Calculated properties

LaHg2Al (Fm-3m)
functional: BLYP
volume: 27 Å³ per atom

SrLiB3S6 (Cc)
functional: DFT-r2SCAN
single-crystal elastic constant C44: 8.7 GPa
single-crystal elastic constant C55: 7.7 GPa
single-crystal elastic constant C66: 15.9 GPa
single-crystal elastic constant C15: 8.1 GPa
single-crystal elastic constant C25: 0.6 GPa
single-crystal elastic constant C35: -0.7 GPa

MgHg2CdTe4 (I-42m), electrons
functional: HSE06 + SOC
peak τ-scaled power factor σS²/τ at room temperature: 1.1 ×10¹⁰ W/(m K² s)
peak τ-scaled power factor σS²/τ at 600 K: 3.0 ×10¹⁰ W/(m K² s)
peak τ-scaled power factor σS²/τ at 900 K: 8.1 ×10¹⁰ W/(m K² s)

AlInSr (Pnma)
functional: DFT-r2SCAN
magnitude of the In quadrupole coupling constant: 41.7 MHz
highest In NQR frequency: 6.47 MHz
zz component of the Al electric-field-gradient tensor in its principal axis system: -0.58 ×10²¹ V/m²
EFG asymmetry (Al): 0.94
magnitude of the Al quadrupole coupling constant: 2.04 MHz
highest Al NQR frequency: 0.546 MHz

InAg8Ca3 (R3m)
functional: DFT-r2SCAN
ε_2^inter(3 eV): 5.4
ε_2^inter(5 eV): 3.4

Pt4V (C2/m)
functional: PBEsol+DMFT
long-time d-shell moment in the paramagnet (maximum over sites): 0.340 Bohr magnetons
maximum equal-time d-shell moment: 1.908 Bohr magnetons
mass enhancement m*/m: 1.101

ordered Ba0.1875Ca0.8125 (Amm2)
functional: DFT-r2SCAN
Drude plasma frequency: 1.59 eV
root-mean-square Fermi velocity: 2.23 ×10⁵ m/s
λ × ρ_0: 46.7 ×10⁻¹⁶ Ω m²
min. plasma freq.: 1.51 eV
maximum plasma energy ħω_p: 1.64 eV
electrical resistivity times electron mean free path (ρ·λ) for transport along the best axis: 44.4 ×10⁻¹⁶ Ω m²

LaTe2O5Br (I4/mmm)
functional: r²SCAN+rVV10
electron effective mass in the ab plane: 0.46 mₑ
m_e*[001]: 1.9 mₑ

Sr4GeN4 (C2/c)
functional: DFT-r2SCAN
√⟨u²⟩ per Cartesian component for Sr at 298 K: 0.091 Å
√⟨u²⟩ per Cartesian component for Ge at 298 K: 0.073 Å
√⟨u²⟩ per Cartesian component for N at 298 K: 0.098 Å

Ti5ZnB3N2 (Cmcm)
functional: DFT-PBEsol
ΔE_f: -1.2 eV per atom

RuLa2CaC4 (C2/m)
functional: DFT-r2SCAN
absorption cross section per unit volume of a small sphere in water from 400 to 700 nm: 21 μm²/μm³
absorption cross section per unit volume of a small sphere in water from 700 to 1350 nm: 7.0 μm²/μm³

AlMoNbTi (P4mm)
functional: MACE-MPA-0 (machine-learned potential)
lowest optical-branch frequency at the BZ center (negative for an imaginary mode): 127.1 cm^-1